Simulation summary

At the r²SCAN level, VFeB6 [Pmn21] shows a compression modulus of 278 GPa.
According to r²SCAN, Li2PdAu [Fm-3m] has a compression modulus of 77 GPa.